Computed values

HSE06 gives AgBGeS4 in I-4 a volume of the unit cell of 280.2 Å³, a number of atoms in the cell of 14 and a volume per atom of 20.01 Å³.
PBEsol gives rhombohedral BaRuF6 in R-3m a unit cell volume (hexagonal axes) of 345.4 Å³, a number of formula units Z of 3 and a volume per atom of 14.39 Å³.
PBEsol predicts that Mg2Ge2PBiAs2 in C2 has a conventional cell volume of 412.9 Å³ and a number of atoms in the cell of 16.
r2SCAN predicts that tetragonal YBiO2Cl2 in P4mm has a cell volume V (6 atoms) of 106.7 Å³ and a volume per atom of 17.78 Å³.
PBEsol gives monoclinic AlCu5 in P2/m a cell volume (Z = 1) of 70.92 Å³.
HSE06 predicts that BaSrSi4O4N4 in P1 has a unit cell volume of 376.0 Å³ and a number of formula units Z of 2.
SevenNet-0 (machine-learned potential) gives orthorhombic Ag3TeF8 in C222 a conventional cell volume of 473.9 Å³ and a number of formula units Z of 2.
PBEsol predicts that olivine-type magnesium thioaluminate has a unit cell volume of 530.5 Å³, a number of formula units Z of 4 and a volume per atom of 18.95 Å³.
HSE06 predicts that trigonal RbLiTeI6 in P312 has a cell volume V (Z = 1) of 420.2 Å³ and a volume per atom of 46.69 Å³.
r2SCAN predicts that orthorhombic YTa3C4 in Cmmm has a unit-cell volume of 192.3 Å³, a number of atoms in the cell of 16 and a volume per atom of 12.02 Å³.
r²SCAN+rVV10 predicts that tetragonal mercury gallium telluride (HgGa2Te4) in I-42m has a cell volume of 443.2 Å³, a number of formula units Z of 2 and a volume per atom of 31.66 Å³.
HSE06 gives rhombohedral Ag3AuO2 in R-3m a conventional cell volume (hexagonal axes, Z = 3) of 328.6 Å³.